r2SCAN+U gives LiCo4GaO8 (lithium cobalt gallium oxide) (P2_13, #198) a mass per unit volume of 5.66 g/cc and a formation energy with respect to competing phases of 62 meV per atom.
PBEsol gives the Zn-Ga compound ZnGa3 (Pm-3m, #221) a mass per unit volume of 6.79 g/cc, a formation energy with respect to competing phases of 43 meV per atom and a D(E_F) of 0.32 per eV per atom.
r2SCAN+rVV10 gives Se0.92Sb0.08 glass (remark: a learned potential made the glass) a mass density ρ_m of 4.383 g/cc, an elastic modulus (E) of 12.1 GPa and a mean bond distance of 2.426 Å.
r²SCAN gives the W-Ru-Al compound WRu4Al3 (P4/mmm, #123) a mass per unit volume of 10.16 g/cc, an average nearest-neighbour interatomic distance of 2.607 Å, an a of 4.259 Å, a c-axis lattice parameter of 6.027 Å and an avg. NN distance at the W site (8 neighbors) of 2.612 Å.
r2SCAN+rVV10 gives MoGeBi (Cccm, #66) a mass per unit volume of 9.61 g/cc, a formation energy with respect to competing phases of 76 meV per atom, a cohesive energy of the solid of 4.24 eV/atom and a D(E_F) of 0.24 per eV per atom.
r2SCAN+rVV10 predicts that Pd2SnBi (Pmmn) has a mass per unit volume of 10.67 g/cc, a formation energy with respect to competing phases of 18 meV per atom, a cohesive energy of the solid of 4.13 eV/atom and a D(E_F) of 0.47 per eV per atom.
r2SCAN+D4 gives Bi4GeSe4 (P-3m1) a mass per unit volume of 7.74 g/cc, a formation energy with respect to competing phases of 63 meV per atom and a D(E_F) of 0.07 per eV per atom.
r2SCAN+U predicts that ordered CuTa0.5Nb0.5O3 (C2/m, #12) has a mass per unit volume of 5.98 g/cc and a formation energy with respect to competing phases of 30 meV per atom.
r²SCAN predicts that antimony pentoxide (Sb2O5) (C2/c, #15) has a mass per unit volume of 6.65 g/cc, a formation energy with respect to competing phases of -127 meV per atom and a cohesive energy of the solid of 4.17 eV/atom. In the lab, Sb2O5 (C2/c) shows a density of 6.7 g/cm³ and a cohesive energy of 4.2 eV per atom.
r²SCAN gives the Co-Pd-Zn compound CoPdZn2 (I4/mmm, #139) a mass per unit volume of 9.28 g/cc, a formation energy with respect to competing phases of 93 meV per atom, a cohesive energy of the solid of 3.19 eV/atom and a D(E_F) of 0.31 per eV per atom.
r2SCAN+rVV10 gives Zn4Sb2Te3 (P222_1, #17) a mass per unit volume of 5.53 g/cc, a formation energy with respect to competing phases of 48 meV per atom and a cohesive energy of the solid of 2.53 eV/atom.
r2SCAN+rVV10 gives SrPd2Bi2 (P21/m) a mass per unit volume of 9.50 g/cc, a formation energy with respect to competing phases of -15 meV per atom, a cohesive energy of the solid of 3.82 eV/atom and a D(E_F) of 0.41 per eV per atom.
r²SCAN predicts that ordered Ta1.5Nb1.5Sn (R32, #155) has a mass per unit volume of 11.82 g/cc, a formation energy with respect to competing phases of 7 meV per atom, a cohesive energy of the solid of 6.36 eV/atom and a D(E_F) of 1.44 per eV per atom.
r²SCAN predicts that Th2Zn17-type Al2Fe15Sm2 has a mass per unit volume of 7.34 g/cc, a formation energy with respect to competing phases of 84 meV per atom and a D(E_F) of 0.69 per eV per atom.
r²SCAN gives monoclinic HfO2 (P21/c) a mass per unit volume of 10.10 g/cc, a formation energy with respect to competing phases of -389 meV per atom and a cohesive energy of the solid of 7.82 eV/atom. Experimentally, HfO2 (P21/c) has a density of 10.108 g/cm³ (monoclinic, baddeleyite type, 298 K, X-ray density) and a cohesive energy of 7.81 eV per atom (monoclinic, atomization enthalpy at 298 K, thermochemical cycle).
r²SCAN gives Ni5Zn (P63/mcm) a mass per unit volume of 9.14 g/cc, a formation energy with respect to competing phases of 34 meV per atom, a cohesive energy of the solid of 4.17 eV/atom and a D(E_F) of 1.03 per eV per atom.